DFT results

## ordered ZnS0.25Se0.75 (P-43m)
MS0 results
cell volume V (8 atoms): 176.2 Å³

## intermetallic W3Fe (R-3m)
hybrid DFT (HSE06) results
conventional cell volume (hexagonal axes): 180.8 Å³
number of atoms in the cell: 12
volume per atom: 15.06 Å³

## NaLiTaO2 (sodium lithium tantalum oxide) (Cm)
DFT (PBE) results
cell volume V (10 atoms): 128.5 Å³

## Ca3Cd2Se4Te (Cm)
SevenNet-l3i5 (machine-learned potential) results
unit-cell volume: 536.8 Å³
number of formula units Z: 2
volume per atom: 26.84 Å³

## Co3IrSb4P4 (P1)
DFT (PBEsol) results
unit-cell volume: 198.9 Å³
number of formula units Z: 1

## V3IrGaTe8 (vanadium iridium gallium telluride) (R3m)
SevenNet-0 (machine-learned potential) results
unit cell volume (hexagonal axes, Z = 3): 963.5 Å³

## antiperovskite MgCNi3
revPBE results
cell volume (5 atoms): 56.99 Å³

## K3TaSb2O9 (Cmmm)
MACE-MPA-0 (machine-learned potential) results
volume of the unit cell: 391.9 Å³
number of formula units Z: 2

## MgBe4TeSe4 (P2_1)
HSEsol results
cell volume (Z = 2): 386.6 Å³

## AcMoO4 (I41/a)
r2SCAN+U results
unit cell volume: 368.6 Å³
number of atoms in the cell: 24
volume per atom: 15.36 Å³

## CdZn5Ga4 (R-3m)
SevenNet-l3i5 (machine-learned potential) results
unit cell volume (hexagonal axes): 530.4 Å³
number of formula units Z: 3

## NiCu (Pm-3m)
PET-OMat-S (machine-learned potential) results
unit-cell volume (Z = 1): 22.48 Å³